r²SCAN+rVV10 run on Cs2TiGa2As4 (P4_2/mcm) finished: volume of the unit cell (Z = 2) = 509.4 Å³
r2SCAN run on PbCa2CuSi2O8 (P-3m1) finished: volume of the unit cell (14 atoms) = 170.0 Å³
r2SCAN run on K2Sn(SO4)2 (R-3m) finished: volume of the unit cell (hexagonal axes, 39 atoms) = 537.0 Å³, volume per atom = 13.77 Å³
PBE run on rock-salt GaN (Fm-3m) finished: volume of the unit cell (8 atoms) = 77.80 Å³
r²SCAN+D3(BJ)+SOC run on Ba2SrO3 (Cmcm) finished: volume of the unit cell = 458.0 Å³, number of formula units Z = 4, volume per atom = 19.08 Å³
r2SCAN run on Ni4AlSi3 (Pm) finished: volume of the unit cell (Z = 1) = 97.04 Å³
r2SCAN run on Sc3Ir2Si4 (C2/m) finished: volume of the unit cell = 296.8 Å³, number of atoms in the cell = 18, volume per atom = 16.49 Å³
r²SCAN+rVV10 run on LaSnSb3 (Pbcm) finished: volume of the unit cell (20 atoms) = 587.0 Å³
PBE run on TaSi5Ge6 (C2) finished: volume of the unit cell = 550.2 Å³, number of formula units Z = 2
r²SCAN+rVV10 run on Rb2PuBr6 (P4/mnc) finished: volume of the unit cell (Z = 2) = 630.2 Å³
GFN1-xTB (tight binding) run on WMoS3Se (P3m1) finished: volume of the unit cell (6 atoms) = 106.4 Å³
PET-MAD-S 1.6 (machine-learned potential) run on Ba3CaSn2Sb4 (C2) finished: volume of the unit cell = 697.0 Å³, number of formula units Z = 2
r²SCAN+rVV10 run on Pt2IrTe4 (R-3m) finished: volume of the unit cell (hexagonal axes) = 491.6 Å³, number of formula units Z = 3, volume per atom = 23.41 Å³
r²SCAN+U run on CuMgGe2O6 (C2/c) finished: volume of the unit cell = 440.4 Å³, number of formula units Z = 4
r2SCAN run on Y5Al3C4 (C2/m) finished: volume of the unit cell = 442.6 Å³, number of atoms in the cell = 24, volume per atom = 18.44 Å³
PBEsol run on Ca2CeIn9 (I4/mmm) finished: volume of the unit cell (48 atoms) = 1190 Å³
HSEsol run on Mn4SnC2As (P-6m2) (remark: not the ground state; doubtful) finished: volume of the unit cell (8 atoms) = 105.4 Å³, volume per atom = 13.18 Å³
r2SCAN run on HfGa3Al2 (Cmmm) finished: volume of the unit cell = 200.6 Å³, number of formula units Z = 2
HSE06 run on Ir3Zn (P4/mmm) finished: volume of the unit cell (4 atoms) = 55.84 Å³
r2SCAN run on gadolinium oxyfluoride (Pnma) finished: volume of the unit cell (Z = 4) = 154.7 Å³
r2SCAN run on ordered Hg0.75Zn0.25Se0.25S0.5Te0.25 (Cm) finished: volume of the unit cell (16 atoms) = 436.9 Å³, volume per atom = 27.31 Å³
MACE-MPA-0 (machine-learned potential) run on Ti2TaAlIr4Co8 (Fmm2) finished: volume of the unit cell (64 atoms) = 818.6 Å³
PBEsol run on MgTlO6Cl (P312) finished: volume of the unit cell (9 atoms) = 98.50 Å³
PBE run on AgMo3 (Pm-3m) finished: volume of the unit cell = 63.74 Å³, number of atoms in the cell = 4